Simulation summary

formula	symmetry	method	result
Ba3TiO5	P4/nmm	DFT (r2SCAN)	cell volume 319.7 Å³; number of formula units Z 2
Ga2In5As2Sb5	R3m	MACE-MPA-0 (machine-learned potential)	cell volume (hexagonal axes, Z = 3) 1364 Å³; volume per atom 32.47 Å³